Computed values

## ScMgZr₂N (P4/mmm)
r2SCAN results
reflectance at a wavelength of 450 nm: 48 %
reflectance at a wavelength of 550 nm: 48 %
reflectance at a wavelength of 633 nm: 46 %
reflectance at a wavelength of 650 nm: 47 %

## P₄O₆ (P2₁/m), substitutional F on the O site (FO)
the study of a defect in HSE06 (with r2SCAN+rVV10's lattice and size correction) results
HSE06 acceptor ionisation energy of the defect, measured from the top of the valence band: 3.03 eV
deepest defect transition level measured from the nearer of the VBM and CBM (HSE06): 2.17 eV
dopant donor level below the CBM (HSE06): 2.17 eV

## BeCdGe₂P₄ (I4̄), P monovacancy (VP)
r2SCAN with HSE06 band edges results
remark: further charges may be stable
emission linewidth at room temperature for electron capture by the 0 charge state: 0.26 eV

## Mg₈Pt₄B (Fd3̄m)
r2SCAN results
average net Bader charge per Mg atom: 1.54 e
average net Bader charge per Pt atom: -3.12 e
average net Bader charge per B atom: 0.16 e

## PbBi₂Te₄ (R3̄m)
the study of doping limits (r2SCAN+rVV10, against HSE06's band edges) results
n-type doping limit below the CBM: 0.24 eV
Fermi-level limit for hole doping, measured upward from the top of the valence band: 0.15 eV
max(n-type doping limit below CBM, p-type doping limit above VBM): 0.24 eV

## GeAs₂Se₄ (R3̄m), n-type carriers
r2SCAN + SOC results
remark: The undoped crystal's own electrons and holes change the coefficient by 10 μV/K or more up to 10¹⁸ per cm³ at 600 K and up to 10¹⁹ at 900 K, and the second set's often at heavier doping and lower temperature too. Those values hang on the gap, and on giving electrons and holes the same relaxation time. r2SCAN usually makes a gap too narrow. HSE06 gives these bands a gap of 0.75 eV
absolute Seebeck coefficient S(T = 900 K) at doping level N = 1e+19 cm⁻³: -302 μV K⁻¹
absolute Seebeck coefficient S(T = 900 K) at doping level N = 1e+20 cm⁻³: -266 μV K⁻¹
absolute Seebeck coefficient S(T = 900 K) at doping level N = 1e+21 cm⁻³: -140 μV K⁻¹

## Mg2SnGeP4 (I-4), Mg on Sn's site, in the growth that favours it most
r2SCAN with HSE06 band edges results
energy of defect formation with the Fermi level at the gap centre: 1.52 eV

## LiPbI₃ (P2₁/m)
r2SCAN+rVV10 results
B_0: 14 GPa

## M'-GdTaO₄, +2% biaxial strain in the (001) plane, other dimensions held
HSE06 results
lowest ω_opt(Γ) (< 0 if imaginary): 89.61 cm⁻¹

## CdO (Pm3̄m)
HSE06 + SOC results
undoped Seebeck coefficient at room temperature: 1 μV K⁻¹
undoped Seebeck coefficient at 600 K: -9 μV K⁻¹
undoped Seebeck coefficient at 900 K: -16 μV K⁻¹

## CrSb2F (I4/mmm)
r2SCAN results
log-log slope of magnetic moment versus volume: 0.63

## Cu₂Cr₃HfSe₈ (R3̄m), at 600 K
r2SCAN results
percentage ratio of third-order to harmonic forces under classical thermal sampling: 28
percent of heat-carrying phonon scattering due to four-phonon processes: 16
percentage of κ_lat carried by phonon coherences: 9